Calculated properties

Ag2Au6Sn in C2/m / r2SCAN / electric field gradient (EFG) V_zz at silver nuclei -1.75 ×10²¹ V/m² / electric field gradient asymmetry η at the silver nucleus 0.84 / electric field gradient (EFG) V_zz at tin nuclei 4.61 ×10²¹ V/m² / electric field gradient asymmetry η at the tin nucleus 0.99
Sc4NiZnGa2 in R-3m / r2SCAN / electric field gradient (EFG) V_zz at nickel nuclei 1.32 ×10²¹ V/m² / electric field gradient asymmetry η at the nickel nucleus 0.00 / magnitude of the Ni quadrupole coupling constant 5.18 MHz / highest Ni NQR frequency 2.59 MHz / electric field gradient (EFG) V_zz at zinc nuclei -0.92 ×10²¹ V/m² / electric field gradient asymmetry η at the zinc nucleus 0.00
K2HgReCl8 in P2/m / r²SCAN+rVV10 / electric field gradient (EFG) V_zz at potassium nuclei -1.30 ×10²¹ V/m² / electric field gradient asymmetry η at the potassium nucleus 0.69 / magnitude of the K quadrupole coupling constant 1.89 MHz / highest K NQR frequency 1.02 MHz / electric field gradient (EFG) V_zz at rhenium nuclei -6.54 ×10²¹ V/m²
CsAl2P5O16 in Pc / r2SCAN / electric field gradient (EFG) V_zz at cesium nuclei 5.43 ×10²¹ V/m² / electric field gradient asymmetry η at the cesium nucleus 0.64 / magnitude of the Cs quadrupole coupling constant 0.450 MHz / highest Cs NQR frequency 0.092 MHz
La3Pd2Zn2Si4 in Immm / r2SCAN / electric field gradient (EFG) V_zz at palladium nuclei 0.87 ×10²¹ V/m² / electric field gradient asymmetry η at the palladium nucleus 0.27 / magnitude of the Pd quadrupole coupling constant 13.9 MHz / highest Pd NQR frequency 4.10 MHz / electric field gradient (EFG) V_zz at zinc nuclei 3.08 ×10²¹ V/m² / electric field gradient asymmetry η at the zinc nucleus 0.30
Lu2OsPd in P4/mmm / r2SCAN / electric field gradient (EFG) V_zz at lutetium nuclei 5.32 ×10²¹ V/m² / electric field gradient asymmetry η at the lutetium nucleus 0.00 / magnitude of the Lu quadrupole coupling constant 449 MHz / highest Lu NQR frequency 96.1 MHz / electric field gradient (EFG) V_zz at palladium nuclei -6.66 ×10²¹ V/m² / electric field gradient asymmetry η at the palladium nucleus 0.00
Rb2ReO4 in C2/m / r2SCAN / electric field gradient (EFG) V_zz at rhenium nuclei 12.1 ×10²¹ V/m² / electric field gradient asymmetry η at the rhenium nucleus 0.72 / magnitude of the Re quadrupole coupling constant 569 MHz / highest Re NQR frequency 158 MHz
Co5CuAl6 in Cmmm / r2SCAN / electric field gradient (EFG) V_zz at copper nuclei -0.82 ×10²¹ V/m² / electric field gradient asymmetry η at the copper nucleus 0.12 / magnitude of the Cu quadrupole coupling constant 4.37 MHz / highest Cu NQR frequency 2.19 MHz
GeI3Br in Pmn2_1 / r²SCAN+rVV10 / electric field gradient (EFG) V_zz at germanium nuclei 1.40 ×10²¹ V/m² / electric field gradient asymmetry η at the germanium nucleus 0.74 / magnitude of the Ge quadrupole coupling constant 6.63 MHz / highest Ge NQR frequency 1.05 MHz / electric field gradient (EFG) V_zz at bromine nuclei 56.0 ×10²¹ V/m² / electric field gradient asymmetry η at the bromine nucleus 0.05
C22H16Cl2CuN8O8 in P-1 / r²SCAN+rVV10 / electric field gradient (EFG) V_zz at copper nuclei -10.3 ×10²¹ V/m² / electric field gradient asymmetry η at the copper nucleus 0.12 / magnitude of the Cu quadrupole coupling constant 55.0 MHz / highest Cu NQR frequency 27.6 MHz / electric field gradient (EFG) V_zz at chlorine nuclei 0.90 ×10²¹ V/m² / electric field gradient asymmetry η at the chlorine nucleus 0.57
YRuSb in Pnma / r2SCAN / electric field gradient (EFG) V_zz at antimony nuclei 5.57 ×10²¹ V/m² / electric field gradient asymmetry η at the antimony nucleus 0.27 / magnitude of the Sb quadrupole coupling constant 73.2 MHz / highest Sb NQR frequency 21.6 MHz
YSc2Ru2 in P4/mbm / r2SCAN / electric field gradient (EFG) V_zz at ruthenium nuclei -8.00 ×10²¹ V/m² / electric field gradient asymmetry η at the ruthenium nucleus 0.26 / magnitude of the Ru quadrupole coupling constant 89.0 MHz / highest Ru NQR frequency 26.4 MHz